Simulation summary

1. ferric selenite (Fe₂(SeO₃)₃) [P6₃/m, #176]: PBE0 theoretical E_gap 4.4 eV
2. Ti₆C₅ [P-3m1, #164]: DFT (PBEsol) theoretical E_gap 0.0 eV
3. ZnBe₈(SeO₅)(SeO₄)₈ [P1, #1]: HSE06 hybrid DFT theoretical E_gap 4.7 eV
4. Sr₂MnTaO₆ [C2/m, #12]: r2SCAN+U theoretical E_gap 1.1 eV
5. Ta₃NbV₄O₂₀ [Pm, #6]: HSE06 hybrid DFT theoretical E_gap 3.5 eV
6. zinc-blende beryllium sulfide [F-43m, #216], +0.75% equibiaxial strain in (111): DD-RSH-CAM theoretical E_gap 4.6 eV [measured: unstrained BeS (F-43m): band gap 5.5 eV]
7. LaZn3N3 [P63/mmc]: DD-RSH-CAM with spin-orbit coupling theoretical E_gap 2.0 eV
8. HfNb₂MoC₄ [C2/m, #12], uniaxial strain ∥ [001]: +1.5%: HSE06 hybrid DFT theoretical E_gap 0.0 eV
9. Hg₂Cu₃S₅ [R3m, #160]: DFT (PBEsol) theoretical E_gap 0.0 eV
10. SrCaAuSb [F-43m, #216], uniaxial strain ∥ [100]: +0.75%: r2SCAN meta-GGA theoretical E_gap 0.7 eV
11. Zr₃TiSi₄O₁₆ [C2, #5]: HSE06 hybrid DFT theoretical E_gap 4.0 eV
12. PdBr2 [C2/c]: HSE06 hybrid DFT theoretical E_gap 1.9 eV